DFT results

DFT-r2SCAN run on LuPd2Ge (space group Pnma) finished: ratio of absorption cross-section to particle volume for a small sphere suspended in water at wavelengths of 400 to 700 nm = 16 μm²/μm³, ratio of absorption cross-section to particle volume for a small sphere suspended in water at wavelengths of 700 to 1350 nm = 4.9 μm²/μm³
DFT-r2SCAN run on GaTi₄N₂S (space group P-6m2, No. 187) finished: ratio of absorption cross-section to particle volume for a small sphere suspended in water at wavelengths of 400 to 700 nm = 17 μm²/μm³, ratio of absorption cross-section to particle volume for a small sphere suspended in water at wavelengths of 700 to 1350 nm = 5.5 μm²/μm³
r²SCAN+rVV10 run on BaLaAu₂Sb₂ (space group P6₃/mmc, No. 194) finished: ratio of absorption cross-section to particle volume for a small sphere suspended in water at wavelengths of 400 to 700 nm = 13 μm²/μm³, ratio of absorption cross-section to particle volume for a small sphere suspended in water at wavelengths of 700 to 1350 nm = 3.8 μm²/μm³
DFT-r2SCAN run on AmAgZnP₂ (space group P3m1, No. 156) finished: ratio of absorption cross-section to particle volume for a small sphere suspended in water at wavelengths of 400 to 700 nm = 9.6 μm²/μm³, ratio of absorption cross-section to particle volume for a small sphere suspended in water at wavelengths of 700 to 1350 nm = 7.8 μm²/μm³
DFT-r2SCAN run on Li (space group Im-3m) finished: ratio of absorption cross-section to particle volume for a small sphere suspended in water at wavelengths of 400 to 700 nm = 144 μm²/μm³, ratio of absorption cross-section to particle volume for a small sphere suspended in water at wavelengths of 700 to 1350 nm = 0.69 μm²/μm³
DFT-r2SCAN run on La₈Ga₂Sn (space group C2/m, No. 12) finished: ratio of absorption cross-section to particle volume for a small sphere suspended in water at wavelengths of 400 to 700 nm = 15 μm²/μm³, ratio of absorption cross-section to particle volume for a small sphere suspended in water at wavelengths of 700 to 1350 nm = 3.9 μm²/μm³
DFT-r2SCAN run on ZrTiSbP (space group P-6m2, No. 187) finished: ratio of absorption cross-section to particle volume for a small sphere suspended in water at wavelengths of 400 to 700 nm = 12 μm²/μm³, ratio of absorption cross-section to particle volume for a small sphere suspended in water at wavelengths of 700 to 1350 nm = 5.7 μm²/μm³
DFT-r2SCAN run on CaPt₂Al₃ (space group P6/mmm, No. 191) finished: ratio of absorption cross-section to particle volume for a small sphere suspended in water at wavelengths of 400 to 700 nm = 29 μm²/μm³, ratio of absorption cross-section to particle volume for a small sphere suspended in water at wavelengths of 700 to 1350 nm = 3.0 μm²/μm³
DFT-r2SCAN run on tetragonal Mo₂B (space group I4/mcm, No. 140) finished: ratio of absorption cross-section to particle volume for a small sphere suspended in water at wavelengths of 400 to 700 nm = 9.9 μm²/μm³, ratio of absorption cross-section to particle volume for a small sphere suspended in water at wavelengths of 700 to 1350 nm = 4.9 μm²/μm³
DFT-r2SCAN run on CaNi2Si2 (space group I4/mmm) finished: ratio of absorption cross-section to particle volume for a small sphere suspended in water at wavelengths of 400 to 700 nm = 27 μm²/μm³, ratio of absorption cross-section to particle volume for a small sphere suspended in water at wavelengths of 700 to 1350 nm = 6.3 μm²/μm³
DFT-r2SCAN run on BaAu₂Zn (space group R-3m, No. 166) finished: ratio of absorption cross-section to particle volume for a small sphere suspended in water at wavelengths of 400 to 700 nm = 30 μm²/μm³, ratio of absorption cross-section to particle volume for a small sphere suspended in water at wavelengths of 700 to 1350 nm = 5.6 μm²/μm³
DFT-r2SCAN run on La₂Ir₄ZnSb₃ (space group P-4m2, No. 115) finished: ratio of absorption cross-section to particle volume for a small sphere suspended in water at wavelengths of 400 to 700 nm = 15 μm²/μm³, ratio of absorption cross-section to particle volume for a small sphere suspended in water at wavelengths of 700 to 1350 nm = 6.1 μm²/μm³